With r2SCAN meta-GGA, we obtain for GaZnSc (P-6m2, No. 187) a volume of the conventional unit cell of 208.4 Å³, a number of atoms in the cell of 12 and a volume per atom of 17.37 Å³. Calculations on NaPtF6 (P312) with r2SCAN meta-GGA yield a unit-cell volume of 114.6 Å³ and a number of formula units Z of 1. Calculations on Al12Au7Ba2 (P-6, No. 174) with r2SCAN meta-GGA yield a cell volume V (21 atoms) of 403.4 Å³. With r2SCAN+D3(BJ)-ATM, we obtain for MgSiN2 (magnesium silicon nitride) (P3m1, No. 156) a conventional cell volume (4 atoms) of 42.89 Å³. With r2SCAN+SOC, we obtain for Pt2Nb3Ta3 (Pmm2, No. 25) a cell volume of 137.8 Å³, a number of formula units Z of 1 and a volume per atom of 17.22 Å³. Calculations on Fe4ThP2 (P42/mnm, No. 136) with r2SCAN meta-GGA yield a cell volume of 203.0 Å³ and a number of formula units Z of 2. Calculations on AlZnTi4N2 (P-6m2, No. 187) with rVV10 yield a unit cell volume (Z = 1) of 106.7 Å³. Calculations on Tc4Cu3SrO12 (Im-3, No. 204) with r2SCAN+U yield a volume of the conventional unit cell of 426.8 Å³, a number of atoms in the cell of 40 and a volume per atom of 10.67 Å³. With r2SCAN meta-GGA, we obtain for ordered Cd0.5Zn0.5Cr2Se4 (F-43m, No. 216) a volume of the unit cell of 1217 Å³ and a number of atoms in the cell of 56. Calculations on PbFCl-type CaFCl with GGA-PBE yield a conventional cell volume of 106.2 Å³, a number of formula units Z of 2 and a volume per atom of 17.70 Å³. Calculations on Zn2CuTeO6 (P21/c, No. 14) with r2SCAN meta-GGA yield a conventional cell volume (20 atoms) of 214.2 Å³. With HSE06 hybrid DFT, we obtain for Zr3Ti3Al2Si (P-62m) a volume of the conventional unit cell (9 atoms) of 166.3 Å³ and a volume per atom of 18.48 Å³.